First-principles data

hybrid DFT (HSE06) gives the Sr-Hf-Ir-Al compound SrHfIrAl (F-43m) a calculated bandgap of 1.23 eV. hybrid DFT (HSE06) gives sodium neptunium oxide (Na2NpO3) (C2/m) a calculated bandgap of 3.34 eV. hybrid DFT (HSE06) predicts that thallium lead zinc fluoride (Tl2PbZnF6) (R-3) has a calculated bandgap of 4.77 eV. GW (G0W0 from HSE06) gives Ca3C3Cl2 (Cmcm) a calculated bandgap of 2.91 eV. DFT (r2SCAN) predicts that the Ca-Mg-Au compound Ca3Mg4Au4 (Immm) has a calculated bandgap of 0.00 eV. hybrid DFT (HSE06) predicts that CsPaH2F8 (P-3) has a calculated bandgap of 6.77 eV. hybrid DFT (HSE06) gives barium zirconium niobium oxide (Ba3ZrNb4O15) (P4bm) a calculated bandgap of 3.71 eV. DFT-PBEsol gives CdAlPSe (R3m) a calculated bandgap of 1.39 eV.